Crystal, Space group, Theory, Remark, Result
BaTiPN, P4/nmm, MACE-MPA-0 (machine-learned potential), -, unit cell volume 163.3 Å³; number of formula units Z 2
ZnGa2AsPO7, R3, SevenNet-0+D3(BJ) (machine-learned potential), -, unit cell volume (hexagonal axes) 487.5 Å³; number of atoms in the cell 36
La3AlO, Pm-3m, mBEEF, -, unit cell volume (5 atoms) 125.9 Å³
Y3AlN4, P-421c, r²SCAN, -, unit cell volume 228.8 Å³; number of atoms in the cell 16
Mg2SnPI3, P4/mmm, DFT-LDA, -, unit cell volume 198.2 Å³; number of formula units Z 1
PaTaN3, R3c, r²SCAN, -, unit cell volume (hexagonal axes) 387.0 Å³; number of formula units Z 6; volume per atom 12.90 Å³
CaMnO2, R-3m, r2SCAN+U, -, "unit cell volume (hexagonal axes, 12 atoms) 147.2 Å³; volume per atom 12.27 Å³"
RbFe2O6, Fd-3m, PET-OMat-S (machine-learned potential), -, unit cell volume (Z = 8) 974.7 Å³
RhPI2, P3m1, DFT-LDA, -, unit cell volume 97.17 Å³; number of atoms in the cell 4
ordered Hf0.5Ti0.5O2, I41md, r²SCAN, -, unit cell volume (24 atoms) 275.5 Å³
VMo3Rh6, P21/m, r²SCAN, -, unit cell volume 282.0 Å³; number of formula units Z 2; volume per atom 14.10 Å³
C12H8Cl2CoN4S2, P-1, r2SCAN+rVV10, -, unit cell volume 720.9 Å³; number of atoms in the cell 58
MoRu, P-6m2, r2SCAN+SOC, -, unit cell volume (2 atoms) 29.06 Å³
LaScSe2, R3m, optB86b-vdW, -, unit cell volume (hexagonal axes) 288.1 Å³; number of formula units Z 3
YSc5N6, P-3m1, GGA-PBEsol, -, unit cell volume (Z = 1) 139.8 Å³; volume per atom 11.65 Å³
ZnCTe2, R3m, DFT-LDA, -, "unit cell volume (hexagonal axes, Z = 3) 252.1 Å³"
ZnCd2S2Te, Cm, GGA-PBEsol, -, unit cell volume (Z = 2) 305.2 Å³
Nb2C, Fd-3m, GGA-PBE, -, unit cell volume (48 atoms) 683.0 Å³
Ba5Sr, Cmmm, r²SCAN, -, unit cell volume (Z = 2) 777.4 Å³
CaMnF6, R-3, r2SCAN+U, -, "unit cell volume (hexagonal axes, 24 atoms) 332.6 Å³; volume per atom 13.86 Å³"
Sr4LaZn5, P4/mmm, r²SCAN, -, unit cell volume (10 atoms) 286.8 Å³; volume per atom 28.68 Å³
InGaS3, Cmc21, rev-vdW-DF2, -, unit cell volume 450.6 Å³; number of formula units Z 4; volume per atom 22.53 Å³
TiPtSiGe, Pmn21, SCAN, -, unit cell volume (8 atoms) 124.5 Å³
AgCuS2, P21/c, PET-OMat-S (machine-learned potential), doubtful: it relaxed to a cell whose proportions differ from the given one's by over 8%, unit cell volume 150.1 Å³; number of atoms in the cell 8